| Formula | Symmetry | Method | Result |
|---|---|---|---|
| Heusler TiPd2Sn | Fm-3m | MACE-MPA-0 (machine-learned potential) | unit cell volume (Z = 4) 271.0 Å³; volume per atom 16.94 Å³ |
| SrMg2Bi2 | P-3m1 | PET-OMat-S (machine-learned potential) | unit cell volume (Z = 1) 164.4 Å³; volume per atom 32.89 Å³ |